DFT results

At the r2SCAN+SOC level, Zr2InN (P63/mmc) (+0.5% uniaxial strain along [0001]) shows an atomic volume of 17.5 Å³/atom.
At the HSE06 hybrid DFT level, the monoclinic barium calcium cobalt nitride BaCaCoN₂(010) surface (C2/m, No. 12) (BaCaCoN₂-terminated, with BaCaCoN₂ beneath, from the bulk band edges) shows a surface electron affinity (EA) of 2.03 eV.
At the r2SCAN+SOC level, orthorhombic Al₂GeO₄F₂ (Pnma, No. 62) shows a r2SCAN gap with SOC of 5.23 eV.
At the r2SCAN+rVV10 level, P6₃/mmc Tb(101̄0) on a P6̄m2 WC(101̄0) substrate shows an ideal work of separation of 4.17 J/m^2, a shortest interfacial contact distance of 2.43 Å and a contact potential difference Φ(Tb) − Φ(WC) of -2.07 eV.
According to r2SCAN meta-GGA, Sr2CoIn3 (P63/mmc) has a calculated bandgap of 0.00 eV.
At the HSE06 hybrid DFT level, triclinic Co₂FeV₃P₆O₂₄ (P1, No. 1) shows a calculated minimum direct band gap of 1.58 eV.
At the r2SCAN meta-GGA level, LiTaNb2N4 (Pnn2) shows a theoretical density of 8.81 g cm⁻³, a formation energy ΔEcp relative to the most competing phases of -37 meV per atom, a cohesive energy (E_coh) of 6.58 eV atom⁻¹ and a Fermi-level density of states of 0.01 per eV per atom.
At the r2SCAN+D3(BJ) level, rhombohedral GaIn₃TeSe₃ (R3m, No. 160) shows a formation enthalpy of -0.57 eV atom⁻¹.
At the r2SCAN with HSE06 band edges level, O on F's site in ZnPtF6 (R-3) shows a zero-phonon energy for hole capture at a centre of charge -1 of 3.17 eV, a reorganisation energy λ for hole capture by a centre of charge -1 of 0.67 eV, an avg. phonon energy (h⁺ capture at q = -1) of 53 meV, a lower-bound Huang-Rhys factor for capture of a hole by the defect with charge -1 of 12.7, a classical barrier ΔEb for non-radiative hole capture in the -1 charge state of 2.33 eV and a vertical emission energy for radiative hole capture by the -1 state of 2.50 eV.
At the r2SCAN meta-GGA level, okayamalite (Ca₂SiB₂O₇) shows a frequency of the highest phonon mode of 1345 1/cm, a highest longitudinal-optic mode frequency at the Brillouin zone centre of 1343 1/cm, an average phonon frequency ⟨ω⟩ of 530 1/cm, a Debye temperature from the first moment of the phonon density of states of 1017 K, a width of the largest phonon bandgap of 61 1/cm and a vibrational zero-point energy of 98.6 meV per atom.
According to r2SCAN, from the optical spectrum, Hf3TaN2 (Cmcm) has a free-carrier plasma frequency ωp of 4.25 eV.
According to r2SCAN meta-GGA, a (101)-oriented surface of tetragonal ZrIn₃ intermetallic (I4/mmm, No. 139) (terminated by half a layer of In, with In, In and Zr beneath) has an outward relaxation of surface In atoms relative to the slab center of 0.18 Å.
At the r2SCAN with HSE06 band edges level, crystalline Ir₃Cr in contact with amorphous HfO₂ (remark: a learned potential made the glass; doubtful) shows a Schottky barrier Φp of 3.089 eV.
At the r2SCAN meta-GGA level, tetragonal CaGe₂P₂ (P4₂mc, No. 105) shows a me* (∥ ab) of 0.30 m₀ and a me* along c of 3.0 m₀.
At the HSE06 hybrid DFT level, the trigonal magnesium beryllium zinc telluride MgBeZn₂Te₄(112̄0) surface (P3m1, No. 156) (4.2 Å film) shows a surface IP of 6.34 eV.
According to HSE06 hybrid DFT, rhombohedral rhodium indium sulfide Rh₃In₂S₂ (R3̄m, No. 166) has a N(E) within ~0.4 eV of EF of 0.305 states/eV per atom, a GH of 57.19 GPa, a Young's modulus (Voigt–Reuss–Hill average) of 146.7 GPa, a single-crystal elastic constant C11 of 216.7 GPa, a single-crystal elastic constant C12 of 77.87 GPa and a single-crystal elastic constant C13 of 64.57 GPa.